According to PET-OMat-S (machine-learned potential), wurtzite BeS (No. 186) (pressurized to 1.5 GPa) has a lowest ω$_{opt}$(Γ) (< 0 if imaginary) of 160.6 cm^-1, a mean phonon thermal conductivity κ$_{ph}$ at a temperature of 300 K of 140.5 W/(m·K), a 300 K lattice thermal conductivity (LTC) transverse to the c axis of 144.2 W/(m·K), a lattice thermal conductivity in the c direction at 300 K of 133.0 W/(m·K) and an isotopically pure lattice thermal conductivity κ$_{pure}$ at 300 K, averaged over x, y and z of 151.0 W/(m·K).
According to r2SCAN + SOC, AgXe$_{2}$F$_{10}$P (No. 140) has a Seebeck coefficient S of the undoped material at 900 K of 341 μV/K.
At the r2SCAN level, SnNbCo$_{2}$(111) surface (No. 225) (terminated by a half-occupied layer of Nb, with Co beneath) shows an outward shift δz of outer Nb atoms with respect to mid-slab of -0.28 angstrom.
According to HISS, Pd$_{5}$IrSi$_{3}$ (No. 119) has a volume per atom of 15 Å3/atom.
At the r2SCAN+rVV10 level, Ag$_{2}$LaSb$_{2}$ (No. 129) shows a volume per atom of 25 Å3/atom.
At the r2SCAN level, Ti2RhIr5 (Pbam) shows a ⟨q$_{Bader}$⟩(Ti) of 1.63 e, a ⟨q$_{Bader}$⟩(Rh) of -0.33 e and a ⟨q$_{Bader}$⟩(Ir) of -0.59 e.
At the r2SCAN + SOC level, Mn$_{4}$SrS$_{8}$ (No. 166) shows a μ₀M_spin of 0.19 T.
At the PBEsol level, Co$_{7}$Cr$_{3}$ (No. 12) shows a volume per atom of 10 Å3/atom.
At the r2SCAN level, Cu$_{31}$Ca (No. 221) (ISPIN = 1) shows a mass density of 8.77 g/cm^3, a cohesive energy (E$_{coh}$) of 3.80 eV atom⁻¹ and a density of states at the Fermi level of 0.319 per eV per atom.
According to optB88-vdW, Sc2Co3Ga (R-3m) (-0.5% uniaxial strain along [1-100]) has a DOS within ~0.2 eV of E$_{F}$ of 1.186 states/eV per atom.
At the r2SCAN+rVV10, without spin-orbit coupling, over all directions level, CdAu2SnTe2Se2 (C2) shows a m$_{e}$* of 0.60 m_0.
According to HSE06, RhNa$_{3}$O$_{4}$ (No. 13) has a calculated energy band gap of 0.9 eV.
According to HSE06, the carbon-carbon pair (CO–CO) in β-Ga$_{2}$O$_{3}$ has a metastable ε(+3/+2) − E$_{v}$ of 1.12 eV, a metastable E$_{c}$ − ε(+3/+2) of 3.07 eV, a metastable ε(+1/0) − E$_{v}$ of 2.98 eV, a metastable E$_{c}$ − ε(+1/0) of 1.20 eV, a metastable ε(0/-1) − E$_{v}$ of 2.86 eV and a metastable E$_{c}$ − ε(0/-1) of 1.32 eV.
According to PBEsol, MoCs$_{2}$O$_{2}$S$_{2}$ (No. 15) has a formation energy of -1.6 eV atom⁻¹.
According to r2SCAN+rVV10, EuRbI$_{3}$ (No. 63) (300 K) has a median heat-carrier speed in the most thermally conductive direction of 1.1 km/s and a median lifetime of the phonons responsible for heat conduction along the easiest heat-flow direction of 1.7 ps.
At the r2SCAN level, Ni$_{2}$NbP$_{2}$ (No. 164) shows a ħω_p (intraband, unscreened) of 4.68 eV, a smallest eigenvalue of the unscreened plasma frequency tensor of 4.37 eV, a lowest bulk plasmon energy of 20.90 eV, an absorptance averaged over the solar spectrum in the opaque limit of 45 %, a T$_{lum}$ (film thickness 10 nm) of 22 % and a hyperbolic spectral bandwidth Δ(ħω) of 0.00 eV.